Th₂CsTeSe₂ (P3̄m1, no. 164), (011̄2) facet by r2SCAN => work function φ 2.27 eV
Sc6Se5S (C2/m) by r2SCAN => real part of the relative permittivity at 633 nm -4.7, absorptive part ε_2 of the complex permittivity for 633 nm light 7.3
Y4Mg5Ag (C2/m) by r2SCAN => V_zz at the Ag nucleus 4.11 ×10²¹ V/m², (V_xx − V_yy)/V_zz at the Ag site 0.11
K₂LiV₅O₁₄·5H₂O (P1̄, no. 2) by r2SCAN => average K Bader charge 0.90 e, average Li Bader charge 0.92 e, average V Bader charge 2.30 e, average O Bader charge -1.07 e, average H Bader charge 0.61 e
Re₃Gd₂B₆ (C2/c, no. 15), (111̄) facet, top layer B, then Gd by r2SCAN => on-site magnetic moment μ of the outermost Gd atoms 7.02 Bohr magnetons
Fm-3m MgSe(100) on P-3m1 CaMg2As2(0001) by r2SCAN+rVV10 => interface separation energy 0.67 J m⁻², shortest distance across the interface 2.67 Å, interfacial dipole 0.36 eV
PdRh₂ScB (P4/mmm, no. 123) by r2SCAN => bare intraband plasma frequency ħω_p 1.53 eV, lowest unscreened intraband plasma energy over electric-field directions 1.03 eV, energy of the lowest plasmon mode 13.90 eV, opaque-surface solar absorptance α_sol 43 %, visible light transmittance of a 10 nm film 14 %, width of the hyperbolic frequency range 0.00 eV
SnBa₃O₅ (I4/mcm, no. 140) by HSE06 => enthalpy of formation -2.33 eV/atom
SnMo₂Ti (Ama2, no. 40) by r2SCAN => V_zz at the Ti nucleus -1.66 ×10²¹ V/m², (V_xx − V_yy)/V_zz at the Ti site 0.03, abs(C_Q) for Ti 9.93 MHz, frequency of the uppermost Ti NQR line 2.13 MHz, V_zz at the Sn nucleus 1.48 ×10²¹ V/m², (V_xx − V_yy)/V_zz at the Sn site 0.99
CrP₃O₉ (C2/c, no. 15) by r2SCAN+U => enthalpy of formation -2.42 eV/atom
ordered Cs₀.₆Li₀.₄I (Imm2, no. 44) by LAK (remark: doubtful: it includes the strain energy of another functional's geometry) => enthalpy of formation -1.74 eV/atom
ThLi₂As₂ (P3̄m1, no. 164) by r2SCAN => convex hull distance ΔE_hull 0.0 meV atom⁻¹, cohesive energy per atom 4.18 eV/atom, crystal density 5.87 g/cm3, formation energy with SOC -1.211 eV/atom
MgBeF4 (P3121) by r2SCAN+rVV10 => enthalpy of formation -3.58 eV/atom
SrRa₂Br₆ (P6̄2m, no. 189), with the lattice vectors of Ba₂SrBr₆ by PBEsol => static dielectric constant κ 9.1
Ti2Pt3Zn2 (R-3m) by r2SCAN => shear modulus G 29.4 GPa, Young modulus 83.1 GPa, Poisson's ratio 0.41, crystal density 12 g/cm3, bulk modulus B 160 GPa, universal elastic anisotropy index 12
Cs₃GeF₇ (P4/mbm, no. 127) by r2SCAN => in-plane (ab) electron effective mass 0.57 mₑ, electron effective mass along [001] 0.58 mₑ